Mo3Hf2Si(10-12) slab in P63/mmc, hexagonal by DFT (r2SCAN) -> work function Φ 3.91 eV
In2NiDy in Cmcm, orthorhombic by DFT (r2SCAN) -> plasma frequency along the a axis 4.4 eV, ħω_p,b 3.6 eV, plasma energy along the c axis 3.1 eV
Al2VF9 in P-3m1 by hybrid DFT (HSE06) -> maximum magnitude of the atomic-sphere moment μ(V) 1.55 Bohr magnetons
magnesium cyanamide (MgCN2) in R-3m, rhombohedral, substitutional sulfur on the nitrogen site by r2SCAN with HSE06 band edges -> (2−/3−) thermodynamic transition level above the valence band edge 5.05 eV, (2−/3−) thermodynamic transition level below the conduction band edge 0.03 eV
VPd3S4 in P-43m, cubic by DFT (r2SCAN) -> plasma frequency ωp 2.62 eV, rms Fermi velocity ⟨v_F²⟩^(1/2) 2.05 ×10⁵ m/s, electrical resistivity times electron MFP 18.2 ×10⁻¹⁶ Ω m²
Bi4Au3CaBa2 in P-4m2, tetragonal by r2SCAN+rVV10 -> incompressibility 53 GPa
Ge2Sn5Si in Cmm2, orthorhombic, biaxially strained by +3% in the (001) plane by SevenNet-0 (machine-learned potential) -> minimum optical phonon frequency ω_min at the Γ point (imaginary modes negative) 33.25 cm^-1
spinel cobalt manganite by HSE06, on the structure from r2SCAN+U -> ε_inf 4.88
C22H32N2O11 in P1, triclinic by r2SCAN+rVV10 -> elastic stiffness constant C44 6.1 GPa, elastic stiffness constant C55 6.4 GPa, elastic stiffness constant C66 6.4 GPa, elastic stiffness constant C14 -0.9 GPa, elastic stiffness constant C15 0.9 GPa, elastic stiffness constant C16 -0.9 GPa
Mg2FeIr5B2 in P4/mbm by DFT (r2SCAN) -> electron occupation of the 3d subshell per iron atom 6.4, mean energy of the filled iron 3d states measured from the Fermi level -3.81 eV, electron occupation of the 5d subshell per iridium atom 8.1, mean energy of the filled iridium 5d states measured from the Fermi level -3.29 eV, electron occupation of the 2p subshell per boron atom 2.7, mean energy of the filled boron 2p states measured from the Fermi level -5.32 eV
AuPd2W in P4/mmm, tetragonal by DFT (r2SCAN) -> η of the EFG at W 0.00, palladium electric field gradient (Vzz) -0.88 ×10²¹ V/m², η of the EFG at Pd 0.00, magnitude of the Pd quadrupole coupling constant 14.0 MHz, highest-frequency Pd NQR line 4.21 MHz
Pt2MnGeO6 in P2/m, monoclinic, temperature: 300 by Boltzmann equation in PET-OMat, on a structure that the potential relaxed and DFT didn't -> relative coherence contribution to the lattice thermal conductivity at 300 K (BTE, machine-learned potential) 1.74 %, 4-phonon scattering normalised by total scattering for heat-transporting modes at 300 K (phonon Boltzmann equation, MLFF) 5.7 %, thermal-conductivity-weighted median phonon mean free path at 300 K from the BTE with a machine-learning interatomic potential 62.3 nm, 300 K lattice thermal conductivity (LTC) along a from the Peierls–Boltzmann equation using a machine-learned potential 14.91 W/m·K, BTE-calculated LTC along the b axis at 300 K using a machine-learning force field (MLFF) 16.15 W/m·K, lattice thermal conductivity κL in the c direction at 300 K from the phonon BTE with a machine learning interatomic potential 13.74 W/m·K
YTeO6N in Cmce, orthorhombic by r2SCAN+rVV10 shifted to the HSE06 gap -> static refractive index n(0) 1.84, ε_inf 3.38, index of refraction n for 589 nm light 1.88, long-wavelength refractive-index anisotropy 0.095, Δn(589 nm) 0.103, Abbe number 32
Pd2Au8Zn in C2/m by DFT (r2SCAN) -> density of states at the Fermi energy including spin-orbit interaction 0.33 per eV per atom
Sc3WN in Pm-3m by DFT (r2SCAN) -> shear elastic modulus 60 GPa, elastic modulus 155 GPa
IrTiFeO6 in P-31c, trigonal by r2SCAN+U -> net magnetization 0.33 μ_B/atom